Computed values

Compound; Symmetry; System; Theory; Result
orthorhombic ScGa2N3; Cmc21; -; r2SCAN meta-GGA; "theoretical density 5.10 g/cm³; formation energy with respect to competing phases 131 meV atom⁻¹; cohesive energy per atom 5.04 eV per atom"
monoclinic CuAl2Si2As5; C2; -; HSE06 hybrid DFT; calculated minimum vertical gap between the valence and conduction bands 1.17 eV
trigonal TlCdPuBr6; P-31c; -; r2SCAN+U; "d_NN(Cd–Br) 2.79 angstrom; d_NN(Pu–Br) 2.90 angstrom; d_NN(Tl–Br) 3.33 angstrom"
tetragonal Cu2GaBS4; I-4; [100] axis strained uniaxially by +1.5%; r2SCAN+SOC; volume 16.3 Å3/atom